Computed values

NiGe2 (nickel digermanide) [Cmce] | DFT-r2SCAN | reflectance (450 nm) 58 % | reflectance (550 nm) 58 % | reflectance (633 nm) 55 % | reflectance (650 nm) 55 %
Sn2Cu2Sr [I4/mmm] | DFT-r2SCAN | reflectance (450 nm) 53 % | reflectance (550 nm) 44 % | reflectance (633 nm) 38 % | reflectance (650 nm) 37 %
Sc2ZrS3 [P63/mmc] | DFT-r2SCAN | reflectance (450 nm) 46 % | reflectance (550 nm) 61 % | reflectance (633 nm) 67 % | reflectance (650 nm) 67 %
BiInMg6 [P4/mmm] | DFT-r2SCAN | reflectance (450 nm) 76 % | reflectance (550 nm) 76 % | reflectance (633 nm) 72 % | reflectance (650 nm) 71 %
ZnZrSc2N [P4/mmm] | DFT-r2SCAN | reflectance (450 nm) 56 % | reflectance (550 nm) 54 % | reflectance (633 nm) 45 % | reflectance (650 nm) 44 %
Nb6MoRh [I4/mmm] | DFT-r2SCAN | reflectance (450 nm) 58 % | reflectance (550 nm) 62 % | reflectance (633 nm) 65 % | reflectance (650 nm) 66 %
Hf2Au2Zn15 [R-3m] | DFT-r2SCAN | reflectance (450 nm) 55 % | reflectance (550 nm) 52 % | reflectance (633 nm) 56 % | reflectance (650 nm) 56 %
hexagonal nickel antimonide | DFT-r2SCAN | reflectance (450 nm) 34 % | reflectance (550 nm) 56 % | reflectance (633 nm) 59 % | reflectance (650 nm) 60 %